Calculated properties

Au2HgGeTe4 [I-42m] by r2SCAN => cell volume V (Z = 2) 507.0 Å³
Sr₃Sc₄O₉ [R-3m, No. 166] by SevenNet-0 (machine-learned potential) => cell volume V (hexagonal axes, Z = 3) 679.4 Å³, volume per atom 14.15 Å³